DFT results

formula, symmetry, method, result
InRbSiSe4, No. 82, r²SCAN, unit-cell volume 441.7 Å³; number of formula units Z 2
YInO3, Pnma, r²SCAN+D3(BJ)-ATM, unit cell volume 256.9 Å³; number of formula units Z 4
ZnCdMgSe3, No. 156, PBE, cell volume 160.4 Å³; number of atoms in the cell 6
Bi2LaNaO6, No. 146, HSE06, "conventional cell volume (hexagonal axes, 30 atoms) 462.2 Å³"
CaPd5, P6/mmm, r²SCAN, conventional cell volume (Z = 1) 107.4 Å³
Pd3CuO3, No. 221, r²SCAN, volume of the unit cell (Z = 1) 80.92 Å³
Pd12FeZr3, No. 123, r²SCAN, cell volume V (16 atoms) 249.8 Å³
B2NSb, No. 187, rev-vdW-DF2, unit cell volume (Z = 1) 62.25 Å³
AgCuNi2Fe2O4(BO3)2, Pbam, r²SCAN+U, conventional cell volume (Z = 2) 355.3 Å³
TaMoCN, P3m1, PBEsol, cell volume 125.7 Å³; number of formula units Z 3
FeY2BaO5, No. 71, SevenNet-0 (machine-learned potential), unit cell volume 260.5 Å³; number of formula units Z 2; volume per atom 14.47 Å³
Tm12SbTe20, P2/m, r²SCAN+rVV10, conventional cell volume 1103 Å³; number of formula units Z 1
pyrochlore Sn2Nd2O7, -, r²SCAN, cell volume 1197 Å³; number of formula units Z 8
Cd7MgO8, No. 225, HSE06, unit-cell volume 807.7 Å³; number of formula units Z 4
orthorhombic SiS2, -, "PET-MAD (a learned potential that was trained on r²SCAN), at its own relaxed structure and not DFT's", unit cell volume (Z = 4) 319.2 Å³; volume per atom 26.60 Å³
MnHg2I6, No. 12, r²SCAN+U+rVV10, unit cell volume 664.7 Å³; number of atoms in the cell 18